At the PBEsol on HSE06 bands + spin-orbit coupling level, holes in zinc-blende InP [F-43m] shows a density of states mass of all valleys at 300 K of 0.92 m_e, an effective density of states at 300 K of 2.2 ×10¹⁹ per cm³, a modelled Seebeck coefficient at 1e18 per cm3 at 300 K of 450 μV/K, a modelled highest power factor at 300 K of 24 μW/(cm K²), an electronic permittivity of 9.40 and a static permittivity of 12.3.
According to r2SCAN, ZnH2Se2O8 [P2_1/c] has a rms displacement along one axis at 298 K (Zn) of 0.111 Å, a rms displacement along one axis at 298 K (H) of 0.185 Å, a rms displacement along one axis at 298 K (Se) of 0.103 Å and a rms displacement along one axis at 298 K (O) of 0.136 Å.
At the r²SCAN with HSE06 band edges level, a substitutional Se impurity at the As site (Se_As) in GeAs2O4 [P2_1/c] (4e position (0.38, 0.14, -0.0), grown under conditions most conducive to this defect) shows a formation energy with Fermi level in mid gap of 2.29 eV.
At the r2SCAN level, calcium scandate [Pnma] shows a hole mass (harmonic mean over directions) of 1.703 m_e.